| Formula | Space group | Method | Epitaxial strain on iron (001) at the optimal symmetry-conserving lattice match [%] | Smallest commensurate supercell area on Fe(001) with at most 2% strain [Å²] | Misfit strain for the best simple lattice match to Fe(001) [%] |
|---|---|---|---|---|---|
| Mn4Ru2TlTe2 | No. 139 | r2SCAN meta-GGA | 1.6 | 16 | 1.6 |